First-principles data

Ag2BeSnSe4 [I-42m], Ag vacancy defect (VAg), under the most favorable growth conditions for the defect / r2SCAN+rVV10 with HSE06 band edges / formation energy with the Fermi level at midgap 0.28 eV
HoAsO4 [I4_1/amd], As vacancy defect (VAs), under the most favorable growth conditions for the defect / r2SCAN with HSE06 band edges / formation energy with the Fermi level at midgap 6.37 eV
Y2S3 [Pnma], Mg replacing Y (MgY), growth environment most conducive to this defect, lattice site 4c (0.01, 0.25, 0.19) / r2SCAN with HSE06 band edges / formation energy with the Fermi level at midgap 1.10 eV
Cu6NbVTe8 [P-42m], Co on Nb's site, in the growth that favours it most / r2SCAN+rVV10 with HSE06 band edges (remark: further charges may be stable) / formation energy with the Fermi level at midgap 0.90 eV
orthorhombic YF3 [Pnma], Cu in an interstitial position (Cu_i), under the most favorable growth conditions for the defect / r2SCAN with HSE06 band edges (remark: further charges may be stable) / formation energy with the Fermi level at midgap 3.27 eV
ZrSnF6 [P2/c], F vacancy defect (VF), 4g site at (0.11, 0.2, 0.03), under growth conditions most favorable to the defect / r2SCAN+rVV10 with HSE06 band edges (remark: further charges may be stable) / formation energy with the Fermi level at midgap 0.78 eV
pyrochlore Sc2Si2O7 [Fd-3m], N on O's site, site 8a at 0.12 0.12 0.12, in the growth that favours it most / r2SCAN with HSE06 band edges / formation energy with the Fermi level at midgap 1.44 eV
ordered Hg0.125Cd0.875Te [F-43m], La replacing Hg (LaHg), under the most favorable growth conditions for the defect / r2SCAN+rVV10 with HSE06 band edges / formation energy with the Fermi level at midgap 1.54 eV
ZnGeAsP [Cc], Al replacing Ge (AlGe), under the most favorable growth conditions for the defect / r2SCAN with HSE06 band edges / formation energy with the Fermi level at midgap -0.17 eV
Cu2MgSiTeSe3 [Cm], Mg vacancy defect (VMg), under the most favorable growth conditions for the defect / r2SCAN with HSE06 band edges (remark: further charges may be stable) / formation energy with the Fermi level at midgap 0.23 eV
YSc3Se6 [P2_1/m], Sc vacancy defect (VSc), 2e site at (0.17, 0.25, 0.6), most favorable growth conditions for the defect / r2SCAN with HSE06 band edges (remark: further charges may be stable) / formation energy with the Fermi level at midgap 0.82 eV
RbZn4(BO3)3 [P2/c], Al on Zn's site, site 4g at 0.21 0.33 0.56, in the growth that favours it most / r2SCAN with HSE06 band edges / formation energy with the Fermi level at midgap -0.16 eV